Computed values

## EuWO4 in I41/a
HSEsol results
spin moment of Eu: 6.78 μB
spin moment of W: 0.01 μB